Calculated properties

* Ir6MnV (space group P4/mmm, no. 123): DFT (r2SCAN) real part of the dielectric function at 633 nm -2.1, absorptive part ε2 of the complex permittivity for 633 nm light 47
* Ni4Mg5La9 (space group P4/mmm, no. 123): DFT (r2SCAN) real part of the dielectric function at 633 nm -5.5, absorptive part ε2 of the complex permittivity for 633 nm light 17
* Sr3Fe2RhO9 (space group P4/mmm): r2SCAN+U real part of the dielectric function at 633 nm 0.93, absorptive part ε2 of the complex permittivity for 633 nm light 8.4
* Zn2AuMg8 (space group Immm, no. 71): DFT (r2SCAN) real part of the dielectric function at 633 nm -26, absorptive part ε2 of the complex permittivity for 633 nm light 33